Computed values

Rb3ZnNi2F9 (space group P-3m1, trigonal) was studied in r2SCAN+U, where its unit-cell volume equals 204.8 Å³ and its number of formula units Z equals 1. Within HSE06+D3(BJ), GaPGeS (space group P3m1) is found to have a unit-cell volume of 83.57 Å³ and a number of atoms in the cell of 4. Within DFT (LDA), orthorhombic calcium dichloride (space group Pnnm, orthorhombic) is found to have a unit-cell volume (Z = 2) of 153.5 Å³. Within optB88-vdW, gold(II) fluoride (AuF2) (space group Cmce, orthorhombic) (remark: doubtful: the cell isn't fully relaxed) is found to have a unit-cell volume (Z = 4) of 189.1 Å³. GdBi2O4Cl (space group P4/mmm, tetragonal) was studied in DFT-r2SCAN, where its unit-cell volume equals 136.2 Å³ and its number of formula units Z equals 1. Within DFT-r2SCAN, Pd3HgTlPb (space group P-6m2, hexagonal) is found to have a unit-cell volume of 128.8 Å³ and a number of formula units Z of 1. Lu2C (space group P-3m1, trigonal) was studied in PET-OMat-S (machine-learned potential), where its unit-cell volume (Z = 1) equals 63.06 Å³. CaAgBi (space group P63/mmc) was studied in DFT-r2SCAN, where its unit-cell volume (Z = 2) equals 163.9 Å³. Within DFT-PBEsol, monoclinic lanthanum orthoniobate is found to have a unit-cell volume of 326.3 Å³ and a number of formula units Z of 4. Within PET-OMAD-S+D3(BJ) (machine-learned potential), hafnium(IV) oxide (HfO2) (space group P42/nmc, tetragonal) is found to have a unit-cell volume of 63.97 Å³ and a number of atoms in the cell of 6. Li2RhP2 (space group Cmce) was studied in DFT-r2SCAN, where its unit-cell volume (20 atoms) equals 294.8 Å³. Within SevenNet-0 (machine-learned potential), Cs3RbLi2In2Cl12 (space group R3m, rhombohedral) is found to have a unit-cell volume (hexagonal axes) of 1759 Å³ and a number of atoms in the cell of 60. Within DFT-HSE06, GaSiO3 (space group P-31m, trigonal) is found to have a unit-cell volume of 114.5 Å³ and a number of formula units Z of 2. Within DFT-HSE06, MgPbCdZnTe4 (space group P2/m, monoclinic) is found to have a unit-cell volume of 230.8 Å³ and a number of formula units Z of 1. MgV3Si2O8 (space group R-3m) was studied in r2SCAN+U, where its unit-cell volume (hexagonal axes, Z = 3) equals 413.3 Å³. Within optB86b-vdW, BaLa2In2S7 (space group Pbam, orthorhombic) is found to have a unit-cell volume of 582.5 Å³ and a number of formula units Z of 2. Tm4Ni3Ga (space group Pmm2, orthorhombic) was studied in DFT-r2SCAN, where its unit-cell volume (8 atoms) equals 156.7 Å³. Cu2SiP2 (space group I-42d, tetragonal) was studied in DFT-r2SCAN, where its unit-cell volume (Z = 4) equals 313.0 Å³. Within OFR2, NaCrSe2 (space group R-3m, rhombohedral) is found to have a unit-cell volume (hexagonal axes, 12 atoms) of 239.8 Å³ and a volume per atom of 19.99 Å³. Within MACE-MPA-0 (machine-learned potential), molybdenum diarsenide (MoAs2) (space group I4/mmm, tetragonal) is found to have a unit-cell volume (6 atoms) of 96.27 Å³. Hf12Zr3N2 (space group P-1) was studied in DFT-r2SCAN, where its unit-cell volume (Z = 1) equals 345.3 Å³. Within SevenNet-l3i5 (machine-learned potential), ZrHfC (space group R3m, rhombohedral) is found to have a unit-cell volume (hexagonal axes, 9 atoms) of 157.1 Å³. Mn3Ta5 (space group P4/mmm, tetragonal) was studied in MACE-MPA-0 (machine-learned potential), where its unit-cell volume equals 122.6 Å³, its number of formula units Z equals 1 and its volume per atom equals 15.33 Å³. MnFe3 (space group Cmmm) was studied in DFT-PBE (remark: doubtful), where its unit-cell volume equals 82.95 Å³, its number of atoms in the cell equals 8 and its volume per atom equals 10.37 Å³.